Calculated properties

Formula; Space group; Theory; Reflectance at a wavelength of 450 nm [%]; Reflectance at a wavelength of 550 nm [%]; Reflectance at a wavelength of 633 nm [%]; Reflectance at a wavelength of 650 nm [%]
monoclinic YbH2P2O7; C2/c; r2SCAN; 8; 10; 8; 8
cubic Pd4Cu3YO12; Im-3; r²SCAN+U; 41; 40; 37; 37
PdCu3Zn; C2/m; r2SCAN; 59; 69; 75; 76
tetragonal Ga6PdCa; P4/mmm; r2SCAN; 62; 59; 59; 59